compound, space group, functional, result
tetragonal Sr2CaPt4In3 intermetallic, No. 115, r2SCAN, distance to the convex hull 86 meV per atom; atomisation energy per atom 4.37 eV/atom; density of states at the Fermi level 0.50 per eV per atom; Sommerfeld parameter γ from the bare DOS at E_F 11.8 mJ/(mol K²); density ρ 9.20 g/cm^3; ΔH_f (incl. SOC) -0.774 eV/atom
cubic YNi4Cd intermetallic, No. 216, r2SCAN, distance to the convex hull 0.0 meV per atom; atomisation energy per atom 4.28 eV/atom; density of states at the Fermi level 0.49 per eV per atom; Sommerfeld parameter γ from the bare DOS at E_F 7.02 mJ/(mol K²); density ρ 8.56 g/cm^3
MgNi2O4, Pbcm, r2SCAN+U, distance to the convex hull 73 meV per atom; density of states at the Fermi level 0.014 per eV per atom; Sommerfeld parameter γ from the bare DOS at E_F 0.21 mJ/(mol K²); density ρ 5.44 g/cm^3
Sr3Ir7Ga2, R-3m, r2SCAN, distance to the convex hull 0.0 meV per atom; atomisation energy per atom 5.55 eV/atom; density of states at the Fermi level 0.40 per eV per atom; Sommerfeld parameter γ from the bare DOS at E_F 11.4 mJ/(mol K²); density ρ 13.24 g/cm^3; ΔH_f (incl. SOC) -0.463 eV/atom
monoclinic YMg11Au intermetallic, No. 12, r2SCAN, distance to the convex hull 26 meV per atom; atomisation energy per atom 2.18 eV/atom; density of states at the Fermi level 0.36 per eV per atom; Sommerfeld parameter γ from the bare DOS at E_F 11.2 mJ/(mol K²); density ρ 3.16 g/cm^3; ΔH_f (incl. SOC) -0.153 eV/atom
monoclinic Rh2GeAs, No. 11, r2SCAN, distance to the convex hull 9 meV per atom; atomisation energy per atom 5.00 eV/atom; density of states at the Fermi level 0.17 per eV per atom; Sommerfeld parameter γ from the bare DOS at E_F 1.60 mJ/(mol K²); density ρ 9.56 g/cm^3
CaFeO3, Imma, r2SCAN+U, distance to the convex hull 9 meV per atom; density of states at the Fermi level 0.11 per eV per atom; Sommerfeld parameter γ from the bare DOS at E_F 1.30 mJ/(mol K²); density ρ 4.46 g/cm^3
cubic ytterbium osmium germanide (Yb4Os7Ge6), No. 229, r2SCAN, distance to the convex hull 71 meV per atom; atomisation energy per atom 5.53 eV/atom; density of states at the Fermi level 0.77 per eV per atom; Sommerfeld parameter γ from the bare DOS at E_F 30.6 mJ/(mol K²); density ρ 14.43 g/cm^3; ΔH_f (incl. SOC) -0.367 eV/atom
rhombohedral La3Ni2RhPt6 intermetallic, No. 166, r2SCAN, distance to the convex hull 10 meV per atom; atomisation energy per atom 5.94 eV/atom; density of states at the Fermi level 0.59 per eV per atom; Sommerfeld parameter γ from the bare DOS at E_F 16.7 mJ/(mol K²); density ρ 13.68 g/cm^3; ΔH_f (incl. SOC) -0.880 eV/atom
Sr3ZnGa2, Cmmm, r2SCAN, distance to the convex hull 89 meV per atom; atomisation energy per atom 2.41 eV/atom; density of states at the Fermi level 0.59 per eV per atom; Sommerfeld parameter γ from the bare DOS at E_F 8.34 mJ/(mol K²); density ρ 4.42 g/cm^3
tetragonal YAu8Zn4 intermetallic, No. 139, r2SCAN, distance to the convex hull 1 meV per atom; atomisation energy per atom 3.26 eV/atom; density of states at the Fermi level 0.32 per eV per atom; Sommerfeld parameter γ from the bare DOS at E_F 9.6 mJ/(mol K²); density ρ 14.17 g/cm^3; ΔH_f (incl. SOC) -0.388 eV/atom
tetragonal NiAu intermetallic, No. 129, r2SCAN, distance to the convex hull 87 meV per atom; atomisation energy per atom 3.95 eV/atom; density of states at the Fermi level 0.67 per eV per atom; Sommerfeld parameter γ from the bare DOS at E_F 3.16 mJ/(mol K²); density ρ 15.06 g/cm^3; ΔH_f (incl. SOC) 0.076 eV/atom
tetragonal Ca2IrCu intermetallic, No. 123, r2SCAN, distance to the convex hull 194 meV per atom; atomisation energy per atom 3.93 eV/atom; density of states at the Fermi level 0.27 per eV per atom; Sommerfeld parameter γ from the bare DOS at E_F 2.56 mJ/(mol K²); density ρ 6.74 g/cm^3; ΔH_f (incl. SOC) -0.108 eV/atom
tetragonal CrNi3 intermetallic, No. 139, r2SCAN, distance to the convex hull 20 meV per atom; atomisation energy per atom 4.34 eV/atom; density of states at the Fermi level 1.00 per eV per atom; Sommerfeld parameter γ from the bare DOS at E_F 9.44 mJ/(mol K²); density ρ 8.67 g/cm^3
monoclinic Ni3(P2O7)2, No. 14, r2SCAN+U, distance to the convex hull 91 meV per atom; density of states at the Fermi level 0.06 per eV per atom; Sommerfeld parameter γ from the bare DOS at E_F 2.7 mJ/(mol K²); density ρ 3.67 g/cm^3
tetragonal MgPd4Ag3 intermetallic, No. 139, r2SCAN, distance to the convex hull 19 meV per atom; atomisation energy per atom 3.59 eV/atom; density of states at the Fermi level 0.33 per eV per atom; Sommerfeld parameter γ from the bare DOS at E_F 6.16 mJ/(mol K²); density ρ 10.1 g/cm^3
monoclinic lanthanum tin telluride (La6SnTe5), No. 12, r2SCAN+rVV10, distance to the convex hull 0.0 meV per atom; atomisation energy per atom 5.18 eV/atom; density of states at the Fermi level 0.53 per eV per atom; Sommerfeld parameter γ from the bare DOS at E_F 14.9 mJ/(mol K²); density ρ 6.44 g/cm^3; ΔH_f (incl. SOC) -1.726 eV/atom
tetragonal thorium magnesium germanide (ThMgGe2), No. 139, r2SCAN, distance to the convex hull 39 meV per atom; atomisation energy per atom 4.44 eV/atom; density of states at the Fermi level 0.09 per eV per atom; Sommerfeld parameter γ from the bare DOS at E_F 0.84 mJ/(mol K²); density ρ 7.32 g/cm^3; ΔH_f (incl. SOC) -0.589 eV/atom
trigonal potassium actinium osmium oxide (K3AcOs2O9), No. 164, r2SCAN, distance to the convex hull 66 meV per atom; atomisation energy per atom 5.03 eV/atom; density of states at the Fermi level 0.29 per eV per atom; Sommerfeld parameter γ from the bare DOS at E_F 10.2 mJ/(mol K²); density ρ 6.66 g/cm^3; ΔH_f (incl. SOC) -1.843 eV/atom
tetragonal SrLa2Ga2 intermetallic, No. 127, r2SCAN, distance to the convex hull 71 meV per atom; atomisation energy per atom 3.55 eV/atom; density of states at the Fermi level 0.72 per eV per atom; Sommerfeld parameter γ from the bare DOS at E_F 8.55 mJ/(mol K²); density ρ 5.39 g/cm^3
Ti2NbZn6, P6/mmm, r2SCAN, distance to the convex hull 86 meV per atom; atomisation energy per atom 2.92 eV/atom; density of states at the Fermi level 0.56 per eV per atom; Sommerfeld parameter γ from the bare DOS at E_F 11.97 mJ/(mol K²); density ρ 7.12 g/cm^3
monoclinic Cr3Se2S2, No. 12, r2SCAN, distance to the convex hull 0.0 meV per atom; atomisation energy per atom 3.98 eV/atom; density of states at the Fermi level 0.28 per eV per atom; Sommerfeld parameter γ from the bare DOS at E_F 4.55 mJ/(mol K²); density ρ 4.75 g/cm^3
tetragonal MnPt15Cu4 intermetallic, No. 123, r2SCAN, distance to the convex hull 3 meV per atom; atomisation energy per atom 5.41 eV/atom; density of states at the Fermi level 0.76 per eV per atom; Sommerfeld parameter γ from the bare DOS at E_F 36.0 mJ/(mol K²); density ρ 18.49 g/cm^3; ΔH_f (incl. SOC) -0.195 eV/atom
hexagonal Hf3Ti3Ge2Si, No. 189, r2SCAN, distance to the convex hull 0.0 meV per atom; atomisation energy per atom 5.85 eV/atom; density of states at the Fermi level 0.46 per eV per atom; Sommerfeld parameter γ from the bare DOS at E_F 9.90 mJ/(mol K²); density ρ 9.00 g/cm^3; ΔH_f (incl. SOC) -0.785 eV/atom
monoclinic europium bromide (Eu2Br5), No. 11, r2SCAN+rVV10, distance to the convex hull 0.0 meV per atom; atomisation energy per atom 3.87 eV/atom; density of states at the Fermi level 1.41 per eV per atom; Sommerfeld parameter γ from the bare DOS at E_F 23.31 mJ/(mol K²); density ρ 5.32 g/cm^3
hexagonal neodymium cobalt boride (NdCo4B), No. 191, r2SCAN, distance to the convex hull 77 meV per atom; density of states at the Fermi level 0.52 per eV per atom; Sommerfeld parameter γ from the bare DOS at E_F 7.32 mJ/(mol K²); density ρ 8.47 g/cm^3; net moment of the non-4f electrons 4.4 μB per formula unit
tetragonal MgRh2Ga intermetallic, No. 123, r2SCAN, distance to the convex hull 19 meV per atom; atomisation energy per atom 4.57 eV/atom; density of states at the Fermi level 0.27 per eV per atom; Sommerfeld parameter γ from the bare DOS at E_F 2.56 mJ/(mol K²); density ρ 8.86 g/cm^3
tetragonal ScRhAu2 intermetallic, No. 119, r2SCAN, distance to the convex hull 55 meV per atom; atomisation energy per atom 4.75 eV/atom; density of states at the Fermi level 0.41 per eV per atom; Sommerfeld parameter γ from the bare DOS at E_F 3.88 mJ/(mol K²); density ρ 13.44 g/cm^3; ΔH_f (incl. SOC) -0.688 eV/atom
orthorhombic Mg5Ni6Ga intermetallic, No. 71, r2SCAN, distance to the convex hull 68 meV per atom; atomisation energy per atom 3.44 eV/atom; density of states at the Fermi level 0.35 per eV per atom; Sommerfeld parameter γ from the bare DOS at E_F 10.1 mJ/(mol K²); density ρ 5.63 g/cm^3
HfGa3, I4/mmm, r2SCAN, distance to the convex hull 0.0 meV per atom; atomisation energy per atom 4.13 eV/atom; density of states at the Fermi level 0.23 per eV per atom; Sommerfeld parameter γ from the bare DOS at E_F 2.12 mJ/(mol K²); density ρ 9.64 g/cm^3; ΔH_f (incl. SOC) -0.409 eV/atom
tetragonal Y4BSe2S, No. 119, r2SCAN, distance to the convex hull 56 meV per atom; atomisation energy per atom 5.56 eV/atom; density of states at the Fermi level 0.24 per eV per atom; Sommerfeld parameter γ from the bare DOS at E_F 4.56 mJ/(mol K²); density ρ 5.17 g/cm^3
trigonal lanthanum yttrium sulfide (LaY2S3), No. 164, r2SCAN, distance to the convex hull 0.0 meV per atom; atomisation energy per atom 5.83 eV/atom; density of states at the Fermi level 0.48 per eV per atom; Sommerfeld parameter γ from the bare DOS at E_F 6.78 mJ/(mol K²); density ρ 5.08 g/cm^3